DFT results

crystal	symmetry	case	method	average lattice thermal conductivity at 300 K (BTE, r2SCAN) with the atomic mass of one element changed [W/m·K]	lattice thermal conductivity along the most conductive direction at 300 K (BTE, r2SCAN, atomic mass of one element changed) [W/m·K]	smallest principal component of the lattice thermal conductivity tensor at 300 K from the Boltzmann transport equation with r²SCAN and a modified mass for one element [W/m·K]	ratio of κph along the most conductive direction to that along the least conductive at 300 K with one element assigned a different mass (Boltzmann transport, r²SCAN meta-GGA)	direction-averaged κL at 300 K without isotope scattering (r2SCAN phonon BTE, modified atomic mass for one element) [W/m·K]	r²SCAN BTE mode-averaged phonon linewidth normalized by frequency at 300 K with mass substitution on one element [%]
Mg3HgTe4	P-43m	temperature: 300, mass of: Hg, mass: 65.4	Boltzmann equation in r2SCAN+rVV10, with Hg's mass set to 65.4	4.33	4.33	4.33	1.00	4.41	1.83